Calculated properties

rock-salt AgF by PET-MAD-S 1.6 (machine-learned potential) → unit cell volume (8 atoms) 119.4 Å³
MoS2Se2W (space group P-6m2, No. 187) by PBE+D3(BJ) → unit cell volume 111.1 Å³, number of formula units Z 1, volume per atom 18.52 Å³
Mn2Fe4CoNi (space group P4mm) by MEAM (force field) (remark: doubtful: it relaxed to a cell whose proportions differ from the given one's by over 8%) → unit cell volume (8 atoms) 93.60 Å³, volume per atom 11.70 Å³
GeMn2N4Zn (space group I-42m, No. 121) by r2SCAN → unit cell volume (Z = 2) 185.8 Å³, volume per atom 11.61 Å³
Cs2Ge3Se8Zn (space group P2_12_12_1, No. 19) by vdW-DF-cx → unit cell volume (Z = 4) 1645 Å³
TiW2 (space group Cmme, No. 67) by PET-OMat-S (machine-learned potential) → unit cell volume 196.8 Å³, number of atoms in the cell 12
C7Si4Zr3 (space group R3m, No. 160) by HSE06 → unit cell volume (hexagonal axes, Z = 3) 536.3 Å³
BiHgSr (space group P6_3mc, No. 186) by PBEsol → unit cell volume (Z = 2) 183.8 Å³
ordered MgSe0.5S0.5 (space group R3m, No. 160) by r2SCAN → unit cell volume (hexagonal axes, 12 atoms) 293.3 Å³, volume per atom 24.44 Å³
Bi2CdHfO6 (space group R3, No. 146) by SevenNet-0 (machine-learned potential) → unit cell volume (hexagonal axes, Z = 3) 453.3 Å³
HfN4Si2 (space group Pm, No. 6) by PBEsol → unit cell volume 170.9 Å³, number of atoms in the cell 14
Mg2AlNbO6 (space group Fm-3m) by r²SCANh → unit cell volume 428.0 Å³, number of formula units Z 4
Dy2NiGa12 (space group P4/nbm) by PBE → unit cell volume 555.3 Å³, number of atoms in the cell 30
AlNbO4 (space group F-43m, No. 216) by LDA → unit cell volume 563.1 Å³, number of atoms in the cell 24
Cu3Ir3V2 (space group P-4m2, No. 115) by PET-OMat-S (machine-learned potential) → unit cell volume 105.8 Å³, number of atoms in the cell 8
CaScSe2Te2Y (space group P2/m, No. 10) by PBEsol → unit cell volume (Z = 1) 200.3 Å³, volume per atom 28.62 Å³
YAgTi2O6 (space group Pmn21) by PW91 → unit cell volume (Z = 2) 230.8 Å³
CrHf14O32Zr (space group P1, No. 1) by r2SCAN → unit cell volume (48 atoms) 547.2 Å³, volume per atom 11.40 Å³
AgAl2Cu2Ir3 (space group Pmmm, No. 47) by MACE-MPA-0 (machine-learned potential) → unit cell volume 110.4 Å³, number of atoms in the cell 8
Cd4SSeTe2 (space group R3m, No. 160) by PET-OMat-S (machine-learned potential) → unit cell volume (hexagonal axes) 768.4 Å³, number of formula units Z 3
TaNi (space group P4/mmm) by PBEsol → unit cell volume 27.68 Å³, number of formula units Z 1
Cu3Ga (space group P6_3/mmc, No. 194) by revTPSS → unit cell volume 95.52 Å³, number of formula units Z 2
Ni3RuSi8 (space group P4/mmm, No. 123) by GFN1-xTB (tight binding) → unit cell volume (12 atoms) 182.2 Å³
AsBr6Cs2Cu (space group Fm-3m, No. 225) by PBE → unit cell volume (40 atoms) 1268 Å³
Ag2InTa (space group P2/m, No. 10) by PBEsol → unit cell volume (Z = 1) 72.19 Å³
AlSbSeSi (space group P3m1, No. 156) by MACE-MPA-0+D3(BJ) (machine-learned potential) → unit cell volume (Z = 1) 107.1 Å³
HgPdPtTe3 (space group C2/m, No. 12) by optB88-vdW → unit cell volume 614.2 Å³, number of atoms in the cell 24
CoFe4Sn2 (space group R-3m, No. 166) by r2SCAN → unit cell volume (hexagonal axes) 297.0 Å³, number of atoms in the cell 21, volume per atom 14.14 Å³
CrGaGeS5 (space group P3m1, No. 156) by r²SCAN+rVV10 → unit cell volume (Z = 1) 148.8 Å³
HgCdTe2 (space group Cmmm) by r²SCAN+rVV10 → unit cell volume 585.0 Å³, number of formula units Z 4
SrSi2-type BaSi2 by WC → unit cell volume (12 atoms) 300.5 Å³, volume per atom 25.04 Å³
Mg3Nb2S8 (space group C2/m) by HSE06 → unit cell volume 573.1 Å³, number of formula units Z 2